Compound  Symmetry  Method  d ln ρe-ph/dT at T = 300 K (r2SCAN, SOC-corrected where applicable) [% per K]
Y2Hf2N3  C2/m, monoclinic  Ziman's formula (on r2SCAN's electron-phonon coupling, with PBEsol's spin-orbit correction)  0.419